DFT results

[GGA-PBE] Al1 Er1 Pt2 in R3̄m, No. 166 (remark: 4f moments left out): total magnetic moment = 0.00 μB/formula unit
[r2SCAN+rVV10] Ca3 Pb1 Se4 in I4/mmm, No. 139: magnetic moment = 0.00 μB per formula unit
[r²SCAN] zirconium monosulfide (ZrS) in P4/nmm, No. 129: total spin moment per formula unit = 0.00 μB
[r2SCAN+rVV10] Cr2O3 in R-3c: total magnetic moment = 0.00 μB/formula unit